| Crystal | Space group | Case | Theory | Remark | Result |
|---|---|---|---|---|---|
| monoclinic Hf₄Ca₃SrO₁₂ | Pm, No. 6 | lithium on the calcium site, at (0.98, 0.5, 0.91) on the 1b Wyckoff position | r2SCAN with HSE06 band edges | - | ZPL energy for electron capture by the 0 charge state 5.06 eV; structural relaxation energy after a defect of charge 0 captures an electron 1.26 eV; mean phonon energy E_ph for capture of an electron by the 0 charge state 49 meV; lower-bound estimate of the Huang–Rhys parameter S for electron trapping in charge state 0 25.7; classical barrier for nonradiative electron capture in the 0 charge state 2.86 eV; PL peak position for radiative electron capture by the 0 charge state 3.80 eV |
| orthorhombic Sr₂GeSe₄ | Ama2, No. 40 | lithium on the strontium site, at (0.25, 0.19, 0.45) on the 4b Wyckoff position | r2SCAN+rVV10 with HSE06 band edges | further charges may be stable | ZPL energy for electron capture by the 0 charge state 2.07 eV; structural relaxation energy after a defect of charge 0 captures an electron 0.54 eV; mean phonon energy E_ph for capture of an electron by the 0 charge state 19 meV; lower-bound estimate of the Huang–Rhys parameter S for electron trapping in charge state 0 28.2; classical barrier for nonradiative electron capture in the 0 charge state 1.09 eV; PL peak position for radiative electron capture by the 0 charge state 1.53 eV |
| trigonal Nb₂ZnBa₃O₉ | P3̄m1, No. 164 | tungsten on the niobium site | r2SCAN with HSE06 band edges | further charges may be stable | zero-phonon line (ZPL) for hole capture at q = 0 3.64 eV; lattice relaxation energy for hole capture by the 0 charge state 0.84 eV; average phonon energy for hole capture in charge state 0 80 meV; lower bound on the Huang–Rhys factor S for hole capture in charge state 0 10.5; classical activation barrier to radiationless hole capture at a centre of charge 0 2.35 eV; peak photon energy emitted if hole capture by the 0 charge state is radiative 2.81 eV |
| Mg3V2O8 | R-3m | Al on Mg's site | r2SCAN with HSE06 band edges | further charges may be stable | zero-phonon line (ZPL) for hole capture at q = 0 4.00 eV; lattice relaxation energy for hole capture by the 0 charge state 0.33 eV; peak photon energy emitted if hole capture by the 0 charge state is radiative 3.66 eV; luminescence band width at 300 K for capture of a hole by the defect with charge 0 0.31 eV |
| orthorhombic AlGaSr₂Se₅ | Cmc2₁, No. 36 | gallium vacancy | r2SCAN+rVV10 with HSE06 band edges | further charges may be stable | ZPL energy for electron capture by the +1 charge state 1.24 eV; structural relaxation energy after a defect of charge +1 captures an electron 0.88 eV; mean phonon energy E_ph for capture of an electron by the +1 charge state 18 meV; lower-bound estimate of the Huang–Rhys parameter S for electron trapping in charge state +1 47.9; classical barrier for nonradiative electron capture in the +1 charge state 0.04 eV |
| MgTa2Ir3Sb3 | Cc | O on Sb's site, site 4a at 0.27 0.42 0.75 | r2SCAN with HSE06 band edges | further charges may be stable | zero-phonon line (ZPL) for hole capture at q = -2 0.95 eV; lattice relaxation energy for hole capture by the -2 charge state 0.08 eV; peak photon energy emitted if hole capture by the -2 charge state is radiative 0.87 eV; luminescence band width at 300 K for capture of a hole by the defect with charge -2 0.15 eV |
| wurtzite GaN | P6₃mc, No. 186 | silicon on the nitrogen site | r2SCAN with HSE06 band edges | - | zero-phonon line (ZPL) for hole capture at q = -1 1.82 eV; average phonon energy for hole capture in charge state -1 61 meV |
| Mg2Al2S5 | P-3m1 | Ni on Mg's site | r2SCAN+rVV10 with HSE06 band edges | - | ZPL energy for electron capture by the +1 charge state 2.35 eV; structural relaxation energy after a defect of charge +1 captures an electron 0.64 eV; mean phonon energy E_ph for capture of an electron by the +1 charge state 37 meV; lower-bound estimate of the Huang–Rhys parameter S for electron trapping in charge state +1 17.3; classical barrier for nonradiative electron capture in the +1 charge state 1.15 eV; PL peak position for radiative electron capture by the +1 charge state 1.71 eV |